Calculated properties

## Sr2GeSe4 in Ama2
r2SCAN+rVV10 results
F_vib(50 K): 24 meV atom⁻¹
F_vib(100 K): 18 meV atom⁻¹
F_vib(298 K): -44 meV atom⁻¹
F_vib(600 K): -200 meV atom⁻¹
F_vib(1000 K): -466 meV atom⁻¹

## Ba2AlAu in Amm2
MACE-MPA-0 (machine-learned potential) results
bulk modulus B: 23 GPa

## monoclinic YMo2SbO9 in C2/c, chromium on the molybdenum site, 8f site, fractional coordinates 0.25, 0.19, 0.7
DD-RSH-CAM results
acceptor ionization energy (0/-1): 2.25 eV
(0/-1) CTL below the CBM: 3.21 eV
(-1/-2) CTL above the VBM: 3.07 eV
(-1/-2) CTL below the CBM: 2.38 eV

## RhPdP in Pnma
DFT (r2SCAN) results
elastic stiffness constant C11: 208 GPa
elastic stiffness constant C12: 138 GPa
elastic stiffness constant C13: 182 GPa
elastic stiffness constant C22: 239 GPa
elastic stiffness constant C23: 177 GPa
elastic stiffness constant C33: 352 GPa

## cubic K6MgBr6Cl2 in Fm-3m
DFT (r2SCAN) results
net spin moment: 0.00 μB/atom

## orthorhombic ordered Ba0.5Ca0.5SnO3 in Pmn2_1
DFT (r2SCAN) results
E_hull: 46 meV atom⁻¹
cohesive energy per atom: 5.20 eV/atom
ρ_calc: 6.35 g cm⁻³
SOC-corrected formation energy: -2.431 eV/atom

## TaNb2Mo8 in C2/m
HISS+SOC results
density of states N(E) averaged over approximately EF ± 0.4 eV: 0.376 states/eV per atom

## rhombohedral SiCl3 in R-3, pressure: 2 GPa
HSE06+BSE results
EB of the lowest-lying direct exciton: 1.556 eV
optical gap (lowest bright exciton): 4.859 eV
index of refraction n at a wavelength of 589 nm accounting for electron-hole attraction: 1.853

## tetragonal Cu4Si in I4/m
PET-MAD-S 1.6 (machine-learned potential) results
remark: without LO-TO splitting
highest-frequency Γ mode without LO–TO splitting: 274 cm-1

## triclinic Mo2FeTe4 in P-1, lattice parameters set to Mo2RuTe4 values
hybrid DFT (HSE06) results
computed energy gap: 0.68 eV

## tetragonal Ag2HgSnS4 in I-42m
r2SCAN+rVV10 results
K/G: 4.86
speed of longitudinal sound waves: 3.69 km s⁻¹
transverse sound velocity: 1.48 km s⁻¹
mean sound velocity vm: 1.68 km s⁻¹
Debye temperature: 173 K
lower limit of lattice thermal conductivity: 0.44 W/m·K

## hexagonal Hf3W2Si3B in P6_3/mcm
DFT (r2SCAN) results
net spin moment: 0.00 μB/atom